Simulation summary

| Compound | Symmetry | Case | Theory | Remark | Result |
|---|---|---|---|---|---|
| FeB-type YNi | - | - | r2SCAN | - | yttrium phonon band centre 124 cm^-1; nickel phonon band centre 133 cm^-1 |
| scheelite calcium wolframate | - | Cl at an interstitial site (Clᵢ) | r²SCAN, against HSE06's band edges | - | donor transition level below the conduction band minimum 3.34 eV; acceptor ionisation energy (EA − EV) 2.34 eV; depth of the deepest CTL from the closest band edge 2.34 eV |
| tetragonal BaNdFe₂O₅ | P4/mmm | - | r²SCAN+U | - | minimum iron–oxygen bond distance d_min 2.01 Å; minimum neodymium–oxygen bond distance d_min 2.49 Å; minimum barium–oxygen bond distance d_min 2.81 Å |
| kawazulite (Bi₂Te₂Se) | - | +1.5% uniaxial strain parallel to [1-100] | optB86b-vdW | - | energy relative to the unstrained structure 1.148 meV/atom; uniaxial stress (tension positive) 0.760 GPa |
| monoclinic ZnSnAsP | Cc | positive charge carriers (holes) | r²SCAN with spin–orbit coupling | The undoped crystal's own electrons and holes change the coefficient by 10 μV/K or more up to 10¹⁸ per cm³ at 900 K, and the second set's often at heavier doping and lower temperature too. Those values hang on the gap, and on giving electrons and holes the same relaxation time. r2SCAN usually makes a gap too narrow. HSE06 gives these bands a gap of 1.14 eV | S (300 K, doping 1e+18 cm⁻³) 417 μV/K; S (300 K, doping 1e+19 cm⁻³) 239 μV/K; S (300 K, doping 1e+20 cm⁻³) 113 μV/K; S (300 K, doping 1e+21 cm⁻³) 42 μV/K |
| rhombohedral Sc₄Co₂NiZn | R-3m | - | LDA | doubtful: it includes the strain energy of another functional's geometry | E_f -0.40 eV/atom |
| tetragonal CaYPd₅Si₂ | P4/mmm | - | r2SCAN | - | unscreened plasma energy of the conduction electrons 4.21 eV; unscreened plasma energy (minimum over polarisation directions) 4.14 eV; energy of the lowest plasmon mode 11.68 eV; Q_LSP (−ε′/ε″) at 633 nm 0.60; solar-weighted absorptance of an optically thick sample 38 %; daylight transmittance of a 10 nm film 32 % |
| hexagonal FeNiAs | P-62m | - | PBEsol+SOC | not the ground state | net spin moment 0.45 μB/atom |
| hexagonal CeIrIn | P-62m | - | r2SCAN | - | slope of ln(magnetic moment) vs. ln(volume) 9.59; inverse volume compressibility 108 GPa |
| trigonal BaNbTeO₆ | P-31c | - | r2SCAN | - | Ba 5d partial density of states at the Fermi level per eV per Ba atom 0.027; Nb 4d partial density of states at the Fermi level per eV per Nb atom 0.53; Te 5s partial density of states at the Fermi level per eV per Te atom 0.54; Te 5p partial density of states at the Fermi level per eV per Te atom 0.026; O 2p partial density of states at the Fermi level per eV per O atom 0.15 |
| MgYAu2Zn2 | P-3m1 | (11-20) surface, 8.9 Å film | PBEsol | - | E_surf 1.26 J/m^2 |
| tetragonal Ga₂Te₅ (digallium pentatelluride) | I4/m | CB electrons | r²SCAN with spin–orbit coupling | The undoped crystal's own electrons and holes change the coefficient by 10 μV/K or more up to 10¹⁸ per cm³ at 900 K, and the second set's often at heavier doping and lower temperature too. Those values hang on the gap, and on giving electrons and holes the same relaxation time. r2SCAN usually makes a gap too narrow. HSE06 gives these bands a gap of 1.44 eV | (PF/τ)_max (300 K) 15 ×10¹⁰ W/(m K² s); (PF/τ)_max (600 K) 45 ×10¹⁰ W/(m K² s); (PF/τ)_max (900 K) 72 ×10¹⁰ W/(m K² s) |
| rhombohedral FeNbO₃ | R-3 | - | r2SCAN | - | calculated band gap 0.00 eV |
| orthorhombic TaSi | Immm | - | r2SCAN | - | worst-axis ρ0λ 59.3 ×10⁻¹⁶ Ω m² |
| tetragonal ordered Ca₃In₀.₅Ga₀.₅ | I4/mmm | - | r2SCAN | - | worst-axis ρ0λ 19.9 ×10⁻¹⁶ Ω m² |
| Rb2AgCoO4 | Amm2 | - | r²SCAN+U shifted to the HSE06 gap | - | refractive index n (λ → ∞) 1.91; ε_inf 3.64; refractive index n (λ = 589 nm) 2.02; optical anisotropy Δn in the long-wavelength limit 0.605; birefringence at 589 nm 0.761; Abbe number (νd) 9.1 |
| cubic FrSm₆₃ | Fm-3m | - | r2SCAN | - | V/N 34.3 Å³/atom |
| trigonal CaRh₂O₆ | P-31m | - | r2SCAN | - | net spin moment 0.00 μB/atom |
| BaAlSn3 | Cmcm | - | r2SCAN | - | real part ε1 of the complex permittivity for 633 nm light 0.62; ε2 at 633 nm 23 |
| trigonal ordered Hf₀.₅Ti₁.₅CSb | P3m1 | - | r2SCAN | - | elastic modulus c11 195 GPa; elastic modulus c12 150 GPa; elastic modulus c13 96.6 GPa; elastic modulus c33 246 GPa; elastic modulus c44 103 GPa; elastic modulus c14 -3.3 GPa |
| NdHO | P4/nmm | (201) surface, ending in H3O3 over HO | r2SCAN | 4f levels left out | azimuthally averaged tensile surface stress 1.2 N/m |
| orthorhombic Rh₃Pt₁₃ | Amm2 | neutral Pt vacancy (VPt) (site 2 of 7), 32-atom host supercell | vdW-DF | - | DOS within ~0.4 eV of EF 1.577 states/eV per atom |
| monoclinic La₂SiO₅(010) deposited on half-Heusler NbFeSb(110) | - | - | r²SCAN+rVV10 | - | ideal work of separation 1.37 J/m^2; minimum distance across the interface d_min 2.01 Å; interface dipole potential step ΔV -1.19 eV |
| orthorhombic CsLiHfS₃ | Cmcm | - | r2SCAN | - | electronic band gap at the r2SCAN level without SOC 1.94 eV |